First-principles data

hybrid DFT (HSE06) gives Li₂RaP₂ in I4/mmm, No. 139 a calculated direct gap Eg^dir of 0.97 eV, a calculated Eg^SOC of 0.91 eV and a calculated Eg^dir (with SOC) of 0.95 eV.

r2SCAN+rVV10 gives BiScIn₂S₆ in P2₁/m, No. 11 a calculated direct gap Eg^dir of 2.23 eV and a calculated Eg^SOC of 1.75 eV.

hybrid DFT (HSE06) predicts that Ba₃Pb₂(BO₃)₃Br in C222₁, No. 20 has a calculated direct gap Eg^dir of 4.31 eV, a calculated Eg^SOC of 3.72 eV and a calculated Eg^dir (with SOC) of 3.78 eV.

hybrid DFT (HSE06) predicts that Ba2S3 in I41md has a calculated direct gap Eg^dir of 2.57 eV and a calculated Eg^SOC of 2.57 eV.

DFT (r2SCAN) gives Ca₃Y₂NpN₆ in C2/m, No. 12 a calculated direct gap Eg^dir of 1.79 eV and a calculated Eg^SOC of 1.64 eV.

hybrid DFT (HSE06) predicts that La₅AgSe₈ in I4̄, No. 82 has a calculated direct gap Eg^dir of 2.33 eV and a calculated Eg^SOC of 2.13 eV.

hybrid DFT (HSE06) predicts that Rb3AlH6 in Fm-3m has a calculated direct gap Eg^dir of 4.17 eV and a calculated Eg^SOC of 3.77 eV.

hybrid DFT (HSE06) predicts that Tl4CaCdO8 in R3m has a calculated direct gap Eg^dir of 0.45 eV, a calculated Eg^SOC of 0.43 eV and a calculated Eg^dir (with SOC) of 0.43 eV.